Calculated properties

CoAl(110) on MgF2(101) (rutile structure) by r2SCAN+rVV10 (remark: this method failed a lab check: a work of adhesion's change between two substrates) => work of separation 0.52 J m-2, Wad (capped at 2γ_metal) 0.52 J m-2, equilibrium wetting angle θeq 144 deg